We ran AMSET without the carriers' screening of phonons (r²SCAN's bands fitted to HSE06's, with spin-orbit coupling) on Li₂MgGeO₄ in Pc and found that its hole mobility at 900 K (AMSET) is 0.0 cm²/(V s), its maximum p-type power factor at 900 K from AMSET is 1.1 μW/(cm K²), its AMSET-predicted Seebeck coefficient α at n_h = 10¹⁹ cm⁻³ and T = 900 K is 621 μV K⁻¹, its dimensionless figure of merit at 900 K, optimized over hole concentration, for an assumed phonon thermal conductivity is 0.09, its AMSET hole mobility along the second-best axis at 900 K is 0.0 cm²/(V s) and its hole POP scattering rate at 900 K (undoped crystal) is 783.6 per ps.